Simulation summary

Hf2GeSi3 (C2) by SevenNet-0 (machine-learned potential) -> unit cell volume 197.8 Å³, number of formula units Z 2
AlB2-type YB$_2$ by GGA-PBE -> cell volume V (3 atoms) 36.26 Å³, volume per atom 12.09 Å³